Calculated properties

According to Boltzmann equation in r²SCAN, cobalt(II) sulfide (space group P6₃mc, #186) (temperature: 300) (remark: without scattering by spins) has a Tr(κL)/3 (r2SCAN, T = 300 K) of 42.5 W/(m·K), a lattice thermal conductivity along the least conductive direction at 300 K (BTE, r2SCAN) of 40.33 W/(m·K) and a ratio of maximum to minimum directional lattice thermal conductivity at 300 K from the Boltzmann transport equation with the r2SCAN functional of 1.08.